{"formula": "TiMo5Ge2", "sg": "P-4m2", "xc": "PBEsol", "cell volume V (Z = 1) [Å³]": 118.1}